pyrochlore iridate Eu2Ir2O7 by r2SCAN -> electron occupation of the 5d subshell per europium atom 1.0, Eu 5d-band center vs. EF (occupied states) -4.53 eV, electron occupation of the 4f subshell per europium atom 6.4, Eu 4f-band center vs. EF (occupied states) -1.17 eV, electron occupation of the 5d subshell per iridium atom 6.7, Ir 5d-band center vs. EF (occupied states) -3.49 eV
FrCuF3 [P4/mbm, no. 127] by r2SCAN -> electron occupation of the 3d subshell per copper atom 9.1, band center ε_3d − E_VBM of occupied Cu states -1.44 eV, electron occupation of the 2p subshell per fluorine atom 5.7, band center ε_2p − E_VBM of occupied F states -2.80 eV
LaYSb2O8 [I-4, no. 82] by r2SCAN -> electron occupation of the 5s subshell per antimony atom 0.7, band center ε_5s − E_VBM of occupied Sb states -6.96 eV, electron occupation of the 5p subshell per antimony atom 1.1, band center ε_5p − E_VBM of occupied Sb states -3.74 eV, electron occupation of the 2p subshell per oxygen atom 4.9, band center ε_2p − E_VBM of occupied O states -1.80 eV
La3PtIn3Ge2 [P-62m, no. 189] by r2SCAN -> electron occupation of the 5d subshell per lanthanum atom 2.2, La 5d-band center vs. EF (occupied states) -2.46 eV, electron occupation of the 4f subshell per lanthanum atom 0.2, La 4f-band center vs. EF (occupied states) -1.87 eV, electron occupation of the 5d subshell per platinum atom 8.9, Pt 5d-band center vs. EF (occupied states) -3.59 eV
ScNiIn2 [Cmcm, no. 63] by r2SCAN -> electron occupation of the 3d subshell per scandium atom 1.8, Sc 3d-band center vs. EF (occupied states) -1.72 eV, electron occupation of the 3d subshell per nickel atom 8.9, Ni 3d-band center vs. EF (occupied states) -1.81 eV, electron occupation of the 5s subshell per indium atom 1.1, In 5s-band center vs. EF (occupied states) -6.16 eV
Ag2Zn8Al [C2/m, no. 12] by r2SCAN -> electron occupation of the 4d subshell per silver atom 9.9, Ag 4d-band center vs. EF (occupied states) -5.65 eV, electron occupation of the 3d subshell per zinc atom 10, Zn 3d-band center vs. EF (occupied states) -7.99 eV, electron occupation of the 3p subshell per aluminum atom 3.5, Al 3p-band center vs. EF (occupied states) -4.29 eV
Hg(NO3)I [Pnma] by r2SCAN+rVV10 -> electron occupation of the 2p subshell per oxygen atom 4.5, band center ε_2p − E_VBM of occupied O states -3.12 eV
Ca3Ce2ThP6 [C2/m, no. 12] by r2SCAN+rVV10 -> electron occupation of the 3p subshell per phosphorus atom 4.1, band center ε_3p − E_VBM of occupied P states -1.26 eV
BiGaZrO5 [C2/c, no. 15] by r2SCAN -> electron occupation of the 4p subshell per gallium atom 0.8, band center ε_4p − E_VBM of occupied Ga states -3.47 eV, electron occupation of the 4d subshell per zirconium atom 1.7, band center ε_4d − E_VBM of occupied Zr states -3.26 eV, electron occupation of the 2p subshell per oxygen atom 5.0, band center ε_2p − E_VBM of occupied O states -2.30 eV
Cu2FeV3(PO4)6 [P1, no. 1] by r2SCAN+U -> electron occupation of the 3d subshell per copper atom 9.4, Cu 3d-band center vs. EF (occupied states) -1.76 eV, electron occupation of the 3d subshell per iron atom 5.6, Fe 3d-band center vs. EF (occupied states) -7.23 eV, electron occupation of the 3d subshell per vanadium atom 2.9, V 3d-band center vs. EF (occupied states) -4.45 eV
Hf2WNi [P4/mmm, no. 123] by r2SCAN -> electron occupation of the 5d subshell per hafnium atom 3.1, Hf 5d-band center vs. EF (occupied states) -2.26 eV, electron occupation of the 5d subshell per tungsten atom 5.1, W 5d-band center vs. EF (occupied states) -1.78 eV, electron occupation of the 3d subshell per nickel atom 8.8, Ni 3d-band center vs. EF (occupied states) -2.20 eV
MoO3 [Pna21] by r2SCAN -> electron occupation of the 4d subshell per molybdenum atom 3.3, band center ε_4d − E_VBM of occupied Mo states -4.11 eV, electron occupation of the 2p subshell per oxygen atom 4.7, band center ε_2p − E_VBM of occupied O states -2.44 eV